Simulation summary

1. Fe5Co6Si (Immm): DFT-r2SCAN elastic stiffness C11 385 GPa, elastic stiffness C12 147 GPa, elastic stiffness C13 80.2 GPa, elastic stiffness C22 311 GPa, elastic stiffness C23 148 GPa, elastic stiffness C33 385 GPa
2. Cd₃SSeTe (Imm2, No. 44): DFT-r2SCAN mean atomic volume 23.8 Å³/atom
3. ordered MgSe₀.₈S₀.₂ (Immm, No. 71): DFT-r2SCAN hole Fröhlich parameter αh 2.09, h⁺ polaron binding energy 86 meV, h⁺ polaron eff. mass 1.1 m_e, effective longitudinal optical phonon frequency 40 meV
4. In₂Te (C2/m, No. 12): MS-PBEl (remark: doubtful: it includes the strain energy of another functional's geometry) formation enthalpy -0.15 eV atom⁻¹; vs measured: In2Te (phase not stated): formation enthalpy -19 kcal/mol (298 K)
5. Mg₆In₂N (Fm3̄m, No. 225): DFT-r2SCAN formation enthalpy -0.31 eV atom⁻¹
6. Sc3S2 (R-3m), +6.75% shear strain between [11-20] and [0001]: DFT-r2SCAN ⟨dNN⟩ 2.532 Å, shortest bond length from S to its first coordination sphere 2.530 Å, largest S–ligand distance in the first coordination shell 2.645 Å
7. wurtzite aluminium antimonide, point defect Al_Sb: r²SCAN+rVV10 with HSE06 band edges (remark: further charges may be stable) number of unpaired electrons per defect of charge -1 1, number of unpaired electrons per defect of charge -2 0.00
8. SnSbBS₄ (P2₁, No. 4): r²SCAN+rVV10 energy separation between the two highest valence bands 0.33 eV
9. Pd₅Al₂ (Ibam, No. 72): DFT-r2SCAN mean Pd Bader volume 18.2 Å3, mean Al Bader volume 6.1 Å3
10. LuNi₀.₇₅Fe₀.₂₅O₃ (Pnma, No. 62), disordered solid solution: r²SCAN+U average nickel–oxygen nearest-neighbour (NN) separation 1.98 Å, average iron–oxygen nearest-neighbour (NN) separation 1.97 Å
11. CaZrCo4P4 (P4/mmm): DFT-r2SCAN formation enthalpy -0.89 eV atom⁻¹
12. RbK₂CdBr₅ (I4/mcm, No. 140): r²SCAN+rVV10 formation enthalpy -1.66 eV atom⁻¹